tetragonal In2PAs [P-4m2] by PET-MAD-S 1.6 (machine-learned potential) => formation energy per atom -0.37 eV per atom
tetragonal BaPd2Bi2 [P4/mmm] by PBE => formation energy per atom -0.50 eV per atom